Computed values

* CoTeO3 (cobalt(II) tellurite) (R-3), scheme: MBD-FI, parts: layers: HSE06+TS (on r2SCAN+U+rVV10's structures) HSE06 exfoliation energy E_exf with TS dispersion correction 17.1 meV/Å^2